Calculated properties

Compound  Symmetry  Functional  Result
rubidium lead oxide (Rb2Pb2O3)  I2_13  r²SCAN+rVV10  cell volume (28 atoms) 649.0 Å³
Zr2S3Se  Fmm2  r²SCAN+D3(BJ)  cell volume 448.8 Å³; number of formula units Z 4
potassium titanium oxide (K2Ti4O9)  C2/m  DFT-PBEsol  cell volume (Z = 4) 791.1 Å³
Te2I  C2/m  HSE06+D3  cell volume (12 atoms) 473.4 Å³
CsKRb2Li4Te4  I4mm  r²SCAN+D4  cell volume (24 atoms) 778.5 Å³
strontium aluminum telluride (SrAl2Te4)  P4/nbm  DFT-PBEsol  cell volume (14 atoms) 445.8 Å³
cobalt nickel oxide (CoNiO2)  R-3m  rigid-ion Morse (force field)  cell volume (hexagonal axes) 112.4 Å³; number of formula units Z 3; volume per atom 9.363 Å³
Bi8Se3Te  P3m1  DFT (LDA)  cell volume (12 atoms) 369.9 Å³
scandium tantalum carbide (ScTaC2)  Fd-3m  DFT-PBEsol  cell volume 731.6 Å³; number of formula units Z 16; volume per atom 11.43 Å³
TlAlP2S7  C2  DFT-r2SCAN  cell volume 523.8 Å³; number of atoms in the cell 22; volume per atom 23.81 Å³
intermetallic WMo2Co2  I4mm  EAM (force field)  cell volume (Z = 2) 142.0 Å³
AgO  P21/c  DFT-r2SCAN  cell volume 108.0 Å³; number of formula units Z 4
LaRh2InSn  I4mm  DFT-PBEsol  cell volume 216.2 Å³; number of atoms in the cell 10; volume per atom 21.62 Å³
CsNa2P  R-3m  DFT-PBEsol  cell volume (hexagonal axes) 378.3 Å³; number of formula units Z 3; volume per atom 31.53 Å³
lithium niobium oxide (Li3NbO4)  I-42m  r²SCAN+U  cell volume 181.1 Å³; number of atoms in the cell 16
Y4PdTeSe2  P2/m  r²SCAN+rVV10  cell volume (Z = 1) 201.9 Å³